| Compound | Symmetry | Theory | Result |
|---|---|---|---|
| Sr2PtZn | R3m | MACE-MPA-0 (machine-learned potential) | cell volume V (hexagonal axes, Z = 3) 401.9 Å³; volume per atom 33.49 Å³ |
| orthorhombic strontium tantalum nitride (SrTa₂N₄) | Cmcm | r2SCAN | cell volume V 350.8 Å³; number of formula units Z 4 |
| ZrNb3N4 | I4/mmm | r2SCAN | cell volume V (Z = 2) 176.7 Å³; volume per atom 11.05 Å³ |
| rhombohedral intermetallic Sc₄Co₂PtZn | R3̄m | r2SCAN | cell volume V (hexagonal axes, Z = 3) 405.8 Å³; volume per atom 16.91 Å³ |
| monoclinic nickel phosphorus triselenide (NiPSe₃) | C2/m | r²SCAN+rVV10 | cell volume V 429.6 Å³; number of formula units Z 4 |
| rhombohedral magnesium nickel silicide (MgNi₃Si₇) | R3̄c | PBEsol | cell volume V (hexagonal axes) 867.9 Å³; number of formula units Z 6 |
| Ag3VO4 | Pnma | r2SCAN | cell volume V 486.1 Å³; number of formula units Z 4 |
| orthorhombic intermetallic RuNiPt₅Al | Pmm2 | r2SCAN | cell volume V (Z = 1) 114.9 Å³; volume per atom 14.36 Å³ |
| tetragonal Be₃GePN₅ | P4̄ | r2SCAN | cell volume V (40 atoms) 332.8 Å³; volume per atom 8.320 Å³ |
| Hf2IrAl3 | R-3m | SCAN | cell volume V (hexagonal axes) 292.5 Å³; number of formula units Z 3 |
| hexagonal potassium zinc selenide (K₆ZnSe₄) | P6₃mc | PBE | cell volume V (Z = 2) 734.0 Å³ |
| tetragonal erbium manganese silicide (ErMn₂Si₂) | I4/mmm | PBEsol | cell volume V (10 atoms) 149.8 Å³ |